Computed values

## TiPt7 (Fm-3m)
PET-OMat-S (machine-learned potential) results
unit-cell volume: 496.8 Å³
number of atoms in the cell: 32

## HfTa2C3 (Cmcm)
PET-OMat-S (machine-learned potential) results
unit-cell volume (24 atoms): 278.4 Å³

## HfSn2Te6 (P-3m1)
r²SCAN+D3(BJ) results
unit-cell volume: 290.0 Å³
number of atoms in the cell: 9
volume per atom: 32.22 Å³

## chalcopyrite ZnSiP2 (I-42d)
PBEsol results
unit-cell volume (Z = 4): 299.7 Å³
volume per atom: 18.73 Å³

## Mn3C6N8S3 (P-6)
r²SCAN+U+rVV10 results
unit-cell volume (20 atoms): 292.0 Å³

## Ru2PbSi (P21)
MACE-MPA-0 (machine-learned potential) results
unit-cell volume (8 atoms): 133.1 Å³

## Ag6TaNbS8 (P-4m2)
AM05 results
unit-cell volume: 426.2 Å³
number of atoms in the cell: 16

## Y2HfO5 (Cmcm)
r2SCAN results
unit-cell volume (Z = 4): 496.0 Å³
volume per atom: 15.50 Å³